{"formula": "Sc3Al3C", "sg": "Fd-3m", "xc": "r2SCAN meta-GGA", "distance to the convex hull [meV/atom]": 68, "energy of cohesion [eV per atom]": 4.89, "density of states at the Fermi energy [per eV per atom]": 0.61, "bare electronic specific heat coefficient γ [mJ/(mol K²)]": 10.15, "theoretical density [g/cc]": 3.21}
{"formula": "La4Cu3Al", "sg": "Pmm2, #25", "xc": "r2SCAN meta-GGA", "distance to the convex hull [meV/atom]": 59, "energy of cohesion [eV per atom]": 4.05, "density of states at the Fermi energy [per eV per atom]": 0.93, "bare electronic specific heat coefficient γ [mJ/(mol K²)]": 17.52, "theoretical density [g/cc]": 6.17}
{"formula": "TaTcRuSi", "sg": "F-43m, #216", "xc": "r2SCAN meta-GGA", "distance to the convex hull [meV/atom]": 0.0, "energy of cohesion [eV per atom]": 6.95, "density of states at the Fermi energy [per eV per atom]": 0.05, "bare electronic specific heat coefficient γ [mJ/(mol K²)]": 0.44, "theoretical density [g/cc]": 11.92, "formation energy E_f calculated with spin–orbit coupling (SOC) [eV per atom]": -0.657}
{"formula": "TiMnRuIr", "sg": "F-43m", "xc": "r2SCAN meta-GGA", "distance to the convex hull [meV/atom]": 23, "energy of cohesion [eV per atom]": 5.96, "density of states at the Fermi energy [per eV per atom]": 0.84, "bare electronic specific heat coefficient γ [mJ/(mol K²)]": 7.96, "theoretical density [g/cc]": 11.55, "formation energy E_f calculated with spin–orbit coupling (SOC) [eV per atom]": -0.628}
{"formula": "Sc2Cu2Sn", "sg": "P4/mbm, #127", "xc": "r2SCAN meta-GGA", "distance to the convex hull [meV/atom]": 25, "energy of cohesion [eV per atom]": 4.29, "density of states at the Fermi energy [per eV per atom]": 0.41, "bare electronic specific heat coefficient γ [mJ/(mol K²)]": 4.85, "theoretical density [g/cc]": 6.25, "formation energy E_f calculated with spin–orbit coupling (SOC) [eV per atom]": -0.465}
{"formula": "La2Rh4GaSb3", "sg": "P-4m2, #115", "xc": "r2SCAN meta-GGA", "distance to the convex hull [meV/atom]": 3, "energy of cohesion [eV per atom]": 4.96, "density of states at the Fermi energy [per eV per atom]": 0.58, "bare electronic specific heat coefficient γ [mJ/(mol K²)]": 13.6, "theoretical density [g/cc]": 8.90, "formation energy E_f calculated with spin–orbit coupling (SOC) [eV per atom]": -0.948}
{"formula": "YbFeON", "sg": "Pca21, #29", "xc": "r2SCAN meta-GGA", "distance to the convex hull [meV/atom]": 185, "energy of cohesion [eV per atom]": 5.16, "density of states at the Fermi energy [per eV per atom]": 0.41, "bare electronic specific heat coefficient γ [mJ/(mol K²)]": 3.92, "theoretical density [g/cc]": 7.85, "formation energy E_f calculated with spin–orbit coupling (SOC) [eV per atom]": -1.596}
{"formula": "Cu2Au13", "sg": "P-1, #2", "xc": "r2SCAN meta-GGA", "distance to the convex hull [meV/atom]": 13, "energy of cohesion [eV per atom]": 3.49, "density of states at the Fermi energy [per eV per atom]": 0.26, "bare electronic specific heat coefficient γ [mJ/(mol K²)]": 9.3, "theoretical density [g/cc]": 17.68, "formation energy E_f calculated with spin–orbit coupling (SOC) [eV per atom]": -0.010}
{"formula": "Hf3Co8In", "sg": "P3m1", "xc": "r2SCAN meta-GGA", "distance to the convex hull [meV/atom]": 44, "energy of cohesion [eV per atom]": 5.16, "density of states at the Fermi energy [per eV per atom]": 0.95, "bare electronic specific heat coefficient γ [mJ/(mol K²)]": 26.9, "theoretical density [g/cc]": 11.36, "formation energy E_f calculated with spin–orbit coupling (SOC) [eV per atom]": -0.222}
{"formula": "Ti5In2", "sg": "C2/m, #12", "xc": "r2SCAN meta-GGA", "distance to the convex hull [meV/atom]": 15, "energy of cohesion [eV per atom]": 4.23, "density of states at the Fermi energy [per eV per atom]": 0.62, "bare electronic specific heat coefficient γ [mJ/(mol K²)]": 10.15, "theoretical density [g/cc]": 6.03}
{"formula": "Pd5Pt5In2", "sg": "C2/m, #12", "xc": "r2SCAN meta-GGA", "distance to the convex hull [meV/atom]": 21, "energy of cohesion [eV per atom]": 4.80, "density of states at the Fermi energy [per eV per atom]": 0.84, "bare electronic specific heat coefficient γ [mJ/(mol K²)]": 23.8, "theoretical density [g/cc]": 15.3, "formation energy E_f calculated with spin–orbit coupling (SOC) [eV per atom]": -0.314}
{"formula": "AgMg3Se4", "sg": "Pm-3m", "xc": "r2SCAN meta-GGA", "distance to the convex hull [meV/atom]": 22, "energy of cohesion [eV per atom]": 3.37, "density of states at the Fermi energy [per eV per atom]": 0.16, "bare electronic specific heat coefficient γ [mJ/(mol K²)]": 3.04, "theoretical density [g/cc]": 5.02}
{"formula": "HoPt2Si2", "sg": "P4/nmm", "xc": "r2SCAN meta-GGA", "remark": "4f levels left out", "distance to the convex hull [meV/atom]": 0.0, "density of states at the Fermi energy [per eV per atom]": 0.44, "bare electronic specific heat coefficient γ [mJ/(mol K²)]": 5.15, "theoretical density [g/cc]": 11.95, "formation energy E_f calculated with spin–orbit coupling (SOC) [eV per atom]": -1.134}
{"formula": "CaZn3Ga2", "sg": "Immm, #71", "xc": "r2SCAN meta-GGA", "distance to the convex hull [meV/atom]": 101, "energy of cohesion [eV per atom]": 2.29, "density of states at the Fermi energy [per eV per atom]": 0.24, "bare electronic specific heat coefficient γ [mJ/(mol K²)]": 3.42, "theoretical density [g/cc]": 5.69}
{"formula": "CaCo2Ga", "sg": "Pmma, #51", "xc": "r2SCAN meta-GGA", "distance to the convex hull [meV/atom]": 71, "energy of cohesion [eV per atom]": 3.79, "density of states at the Fermi energy [per eV per atom]": 0.47, "bare electronic specific heat coefficient γ [mJ/(mol K²)]": 4.44, "theoretical density [g/cc]": 5.56}
{"formula": "BaPd2GaAl", "sg": "P4/nmm, #129", "xc": "r2SCAN meta-GGA", "distance to the convex hull [meV/atom]": 89, "energy of cohesion [eV per atom]": 4.04, "density of states at the Fermi energy [per eV per atom]": 0.50, "bare electronic specific heat coefficient γ [mJ/(mol K²)]": 5.95, "theoretical density [g/cc]": 6.91}